Calculations on a Cd_Zn center in Cd₂ZnS₃ (space group Imm2) (in the growth that favours it most) with r2SCAN with HSE06 band edges yield a formation energy with the Fermi level at midgap of 0.04 eV.

With r2SCAN, we obtain for Mg₂PtPd₃(100) (space group Cmmm) (8.0 Å film) a vacuum work function of 4.33 eV.

Calculations on Sr2PbO4-type cadmium stannate (+2.4% shear strain between [001] and [010]) with r2SCAN yield a lowest optical phonon frequency at Γ (imaginary shown as negative) of 76.63 1/cm.

Calculations on the (100) surface of SrMg2Zn2 (space group I4/mmm) (13.3 Å film) with optB88-vdW (remark: doubtful: it includes the strain energy of another functional's geometry) yield a surface energy per unit area of 0.81 J/m².